Calculated properties

Crystal  Symmetry  System  Method  Result
AgPN2  I-42d  T/K = 600  r2SCAN  median free path (heat carriers) 41 nm; median speed (heat carriers) 3.3 km/s; median lifetime (heat carriers) 15 ps
Sr3Si2P4  C2/c  -  HSE06 + SOC  undoped Seebeck coefficient (900 K) -582 μV/K
YBiPdSe3  Cmcm  -  r2SCAN+rVV10  interband ε2 (0.5 eV) 0.10; interband ε2 (0.75 eV) 1.0; interband ε2 (1 eV) 3.1; interband ε2 (1.25 eV) 6.1; interband ε2 (1.5 eV) 10; interband ε2 (2 eV) 15
Zn3Ag2F8  C2/m  H interstitial defect  r2SCAN with HSE06 band edges  zero phonon line (hole capture at charge -1) 2.57 eV; relaxation energy (hole capture at charge -1) 1.02 eV; mean phonon energy (hole capture at charge -1) 43 meV; classical barrier to nonradiative capture (hole capture at charge -1) 0.60 eV; emission peak if radiative (hole capture at charge -1) 1.56 eV; emission width at 300 K (hole capture at charge -1) 0.60 eV
La3AuZn2  P4/mmm  -  r2SCAN  resistivity times mean free path along worst axis 22.0 ×10⁻¹⁶ Ω m²
ordered In0.4Al0.6As  Cm  (010) surface plane, film 6.2 angstroms in thickness  HSE06  surface energy 0.72 J/m2
ZnAu3Ca2  Pmm2  -  r2SCAN  plasma frequency 5.68 eV; rms Fermi velocity 7.99 ×10⁵ m/s; resistivity times mean free path 12.9 ×10⁻¹⁶ Ω m²; lowest plasma frequency 4.77 eV; highest plasma frequency 6.20 eV; resistivity times mean free path along best axis 10.8 ×10⁻¹⁶ Ω m²
thallium tetrafluoroaluminate  C2/c  -  r2SCAN  gap slope with pressure -1.4 meV/GPa; calculated gap slope with log volume 0.07 eV; calculated least direct gap slope with log volume 0.09 eV; hydrostatic bulk modulus 51.4 GPa